First-principles data

DFT-LDA predicts that Rb3AuI2 (space group Immm) has a hole mass (harmonic mean over directions) of 3.070 m_e, a shear modulus (Hill average) of 6.10 GPa, a Young's modulus (Hill average) of 16.05 GPa, a Poisson's ratio (Hill average) of 0.317 and a longitudinal speed of sound in a polycrystal of 2.219 km/s.
r2SCAN+rVV10 predicts that CsCeThTe6 (space group Amm2) has a sizes of spin moments (with spin-orbit coupling, Ce) of 0.74 μB and a net spin moment (with spin-orbit coupling) of 0.52 μB per formula unit.